First-principles data

crystal  space group  functional  E_hull (compound itself excluded from the hull) [meV per atom]
Si39BC39As  P1  r2SCAN meta-GGA  32